## CrAu5 in Amm2
r2SCAN results
states at the Fermi level: 0.29 per eV per atom

## TiVNi in P4/nmm
r2SCAN results
states at the Fermi level: 0.83 per eV per atom

## ZrCuSn in Pnma, orthorhombic
r2SCAN results
states at the Fermi level: 0.38 per eV per atom

## CaNiAsH2 in P6_3/mmc, hexagonal
r2SCAN results
states at the Fermi level: 0.20 per eV per atom

## La6CoTe2 in P-62m, hexagonal
r2SCAN+rVV10 results
states at the Fermi level: 0.77 per eV per atom

## Ba2MgAu3Ga4 in P-4m2
r2SCAN results
states at the Fermi level: 0.57 per eV per atom

## Pd2Pt4Bi in C2/m, monoclinic
r2SCAN results
states at the Fermi level: 0.83 per eV per atom

## Hf3CoNi2 in P4/mmm, tetragonal
r2SCAN results
states at the Fermi level: 0.62 per eV per atom

## PdPt2B in Pnma, orthorhombic
r2SCAN results
states at the Fermi level: 0.40 per eV per atom

## Cu10In7 in C2/m
r2SCAN results
states at the Fermi level: 0.22 per eV per atom

## BaCuZn2 in R3m
r2SCAN results
states at the Fermi level: 0.52 per eV per atom

## Tb2Ni2Sn in Immm, orthorhombic
r2SCAN results
states at the Fermi level: 0.63 per eV per atom

## Sm2Co5B2 in Cmcm, orthorhombic
r2SCAN results
states at the Fermi level: 0.56 per eV per atom

## TiCuGa in Immm
r2SCAN results
states at the Fermi level: 0.56 per eV per atom

## Pd7AlP2Te2 in I4/mmm, tetragonal
r2SCAN results
states at the Fermi level: 0.27 per eV per atom

## ScNiBC in P4/nmm, tetragonal
r2SCAN results
states at the Fermi level: 0.17 per eV per atom